DFT results

formula; space group; theory; remark; total spin moment [μB/formula unit]
MgRhCd; P2_1/c; r²SCAN; -; 0.00
Mn3Ge; Pm-3m; optPBE-vdW; other calculations of this phase find no net moment; 4.97
CoNi3S4; P-43m; MGGAC; -; 1.26
Fe4OF6; P42/nmc; r²SCAN+U; -; 0.00
Ti4Mo2Mn7; R-3m; r²SCAN; -; 0.00
Cs3MnF5; P6_3/mcm; r²SCAN+U; -; 0.00
CsHgInF6; Pmmm; r²SCAN; -; 0.00
W4Cu2Ga7Al2Ge; P-42m; r²SCAN; -; 0.00
La2GeSi2; Cmcm; r²SCAN; -; 0.41
CdMnCl4; P2/m; rev-vdW-DF2; another spin order may be lower; 5.00
Mg3HgBe4Te8; P-4; r²SCAN+rVV10; -; 0.00
K2NaAlO3; P-1; r²SCAN; -; 0.00